Calculated properties

Task: estimate the r2SCAN+rVV10 result for a film of cubic PdCu₃(110) on orthorhombic GeS(001) (remark: this method failed a lab check: work of separation).
Answer: W_sep 1.63 J m⁻²

Task: estimate the r2SCAN+rVV10 result for a film of cubic CuBr(100) on B3 BeTe(100), fit 2.
Answer: W_sep 1.35 J m⁻², minimum atom–atom separation across the interface 2.40 angstrom and interfacial dipole step Δ_dip -0.19 eV

Q: What does r2SCAN+rVV10 give for a film of cubic Cs₂PtCl₆(110) on post-perovskite CaPtO₃(110)?
A: The W_sep is 0.987 J m⁻², the closest atomic contact across the interface is 2.07 angstrom and the interface dipole (ID) is -0.498 eV.

Q: What does r2SCAN+rVV10 give for a film of cubic NiAl(110) on orthorhombic BaPd(010)?
A: The W_sep is 1.16 J m⁻², the closest atomic contact across the interface is 3.20 angstrom and the ΔΦ (NiAl relative to BaPd) is 2.68 eV.

Q: What does r2SCAN+rVV10 give for Pm-3m HoHg(110) on P-6m2 InSe(0001) (remark: this method failed a lab check: work of separation)?
A: The W_sep is 1.44 J m⁻².

Q: What does r2SCAN+rVV10 give for a film of cubic LaPb₃(100) on trirutile-type Bi₂MgO₆(100) (remark: this method failed a lab check: work of separation)?
A: The W_sep is 3.90 J m⁻².

Task: estimate the r2SCAN+rVV10 result for Rh(111) on La2SiO5(100) (X1 oxyorthosilicate structure) (remark: this method failed a lab check: a work of adhesion's change between two substrates).
Answer: W_sep 1.18 J m⁻², metal–substrate work of adhesion Wa (not exceeding 2σ_metal) 1.18 J m⁻² and contact angle θ 124 °

Q: What does r2SCAN+rVV10 give for a film of trigonal BaMg₂As₂(0001) on monoclinic As₂Te₃(201)?
A: The W_sep is 0.38 J m⁻², the closest atomic contact across the interface is 2.67 angstrom and the interface dipole (ID) is -0.39 eV.